{"compound": "LiPt2", "space_group": "Fd-3m", "method": "DFT-PBEsol", "remark": "doubtful", "thermodynamic Grüneisen parameter γ_th at 300 K": 1.680}
{"compound": "LuHSe", "space_group": "P-6m2", "method": "DFT-r2SCAN", "crystal density [g/cm^3]": 9.07, "decomposition energy (negative if stable) [meV/atom]": -84, "atomization energy per atom [eV atom⁻¹]": 4.61}
{"compound": "defect chalcopyrite mercury gallium selenide", "observed": "smallest direct gap 1.95 eV (thiogallate, 300 K, optical)", "method": "DFT-HSE06", "theoretical lowest direct bandgap [eV]": 1.86}
{"compound": "wurtzite boron phosphide", "system": "-1.2% biaxial strain in the (11-20) plane", "method": "DFT-PBEsol", "ε_⊥ (normal to the (11-20) plane) [%]": 0.288}
{"compound": "AsN3S12Cl4", "space_group": "Cm", "method": "r2SCAN+D4", "crystal density [g/cm^3]": 1.97, "decomposition energy (negative if stable) [meV/atom]": 179}
{"compound": "Zr2MnFe3", "space_group": "P63/mmc", "method": "DFT-r2SCAN", "maximum local magnetic moment [Bohr magnetons]": 3.05, "J_s [T]": 0.93, "magnitude of the spin polarisation P at the Fermi energy [%]": 3, "FM stabilisation energy against the most favourable competing order [meV per magnetic atom]": 38}
{"compound": "alpha-PbO2-type GeO2", "space_group": "Pbcn", "observed": "GeO2 (rutile, P42/mnm): optical gap 5.35 eV (direct-allowed transition)", "method": "DFT (LDA)", "theoretical minimum direct band gap [eV]": 1.798}
{"compound": "InAlN2", "space_group": "Pmc21", "observed": "Al0.5In0.5N (alloy, wurtzite, P63mc): optical gap 2.56 eV (film, sputtered on sapphire, degenerate n-type 10^20-10^21 cm-3, Burstein-Moss shifted)", "method": "HSE06@PBE", "theoretical minimum direct band gap [eV]": 2.490}
{"compound": "Fe3Ir3Ga2", "space_group": "P-4m2", "system": "u: 6.0, double counting: fixed, kelvin: 600", "method": "PBEsol+DMFT at 600 K with U = 6 eV and a fixed double counting", "magnetic-ion character at the poorer band edge in DMFT, set to 0 if gapless or if a wide band determines the gap [%]": 0.0}
{"compound": "CaHfAg2Sn4", "space_group": "P4/mmm", "method": "rev-vdW-DF2", "volume per atom [Å³ per atom]": 24}
{"compound": "K3ZnH5", "space_group": "I4/mcm", "method": "DFT-PBE", "crystal density [g/cm^3]": 1.94, "decomposition energy (negative if stable) [meV/atom]": 0, "atomization energy per atom [eV atom⁻¹]": 1.90}
{"compound": "NaAlSi", "space_group": "P4/nmm", "system": "at 6 GPa", "method": "PET-OMAD-S (machine-learned potential)", "incompressibility [GPa]": 65}
{"compound": "AlB2-type VB2", "space_group": "P6/mmm", "observed": "Debye temperature 850 K (calorimetric, low-temperature specific heat)", "method": "DFT-PBEsol", "Debye temperature Θ_D from the average sound velocity [K]": 1167}
{"compound": "Li3Fe5O8", "space_group": "C2/m", "system": "start: HSE06", "method": "G0W0@HSE06", "spin splitting of the conduction band edge (HSE06+G0W0) [eV]": 2.87, "valence band edge spin splitting (HSE06+G0W0) [eV]": 0.74}
{"compound": "WMoSe4", "space_group": "R3m", "system": "carriers: holes", "method": "DFT-HSE06", "minimum effective mass of holes over all directions at the HSE06 level [m_0]": 0.65, "maximum effective mass of holes over all directions with the HSE06 hybrid functional [m_0]": 1.61, "hole density-of-states effective mass (HSE06) [m_0]": 0.98, "assured hole DOS mass m_dh calculated with the HSE06 hybrid functional [m_0]": 0.87, "N_v*K* for holes (HSE06)": 1.3, "assured N_v*K* for holes (HSE06)": 1}
{"compound": "MgS (magnesium sulfide)", "space_group": "Cmmm", "method": "r2SCAN+rVV10", "net magnetic moment μ [μB per atom]": 0.0}
{"compound": "La2Pd3Al5", "space_group": "Ibam", "method": "DFT-r2SCAN", "crystal density [g/cm^3]": 6.12, "decomposition energy (negative if stable) [meV/atom]": 21, "atomization energy per atom [eV atom⁻¹]": 4.63, "DOS at the Fermi level [per eV per atom]": 0.50}
{"compound": "IrAl3", "space_group": "P63/mmc", "method": "DFT-PBEsol", "D(E) averaged from about 0.2 eV below to about 0.2 eV above E_F [states/eV per atom]": 0.241}
{"compound": "Ba2TiSnO6", "space_group": "Pmm2", "system": "+1.5% uniaxial strain along [001]", "method": "GW (G0W0@PBEsol)", "theoretical band gap [eV]": 3.1}
{"compound": "tetragonal PdO", "space_group": "P42/mmc", "system": "at 5 GPa", "method": "RPBE", "lowest optical phonon frequency at Γ (imaginary shown as negative) [cm-1]": 149.3}
{"compound": "K2PdF4 (potassium tetrafluoropalladate(II))", "space_group": "P4/mmm", "method": "PET-MAD-S 1.6 (machine-learned potential)", "formation energy per atom [eV atom⁻¹]": -2.4}
{"compound": "MnSbSe2I", "space_group": "C2/m", "method": "r2SCAN+rVV10", "theoretical band gap [eV]": 1.2}
{"compound": "ScZn3C2", "space_group": "P6/mmm", "system": "on the lattice of LaZn3C2", "method": "DFT-PBE", "theoretical band gap [eV]": 0.0}
{"compound": "LuB2 (lutetium diboride)", "space_group": "P6/mmm", "system": "on the lattice of MgB2", "method": "DFT-PBEsol", "ρ_0λ within the basal plane [10⁻¹⁶ Ω m²]": 8.015, "product of resistivity and electron mean free path along the c direction [10⁻¹⁶ Ω m²]": 10.65}